Simulation summary

According to r2SCAN+U, NiNpMoO6 (P-31c) has a formation energy of -2.2 eV/atom.
At the DFT-PBEsol level, BaNi3 (R-3m) (-2% uniaxial deformation along [0001]) shows a softest optical mode frequency at q = 0 (negative if unstable) of 49.56 cm⁻¹.
At the r2SCAN+rVV10 level, TiSeS (R3m) shows a calculated bandgap of 0.2 eV.
According to DFT-r2SCAN, cupromolybdite (Cu3Mo2O9) has a calculated E_g^dir of 1.21 eV.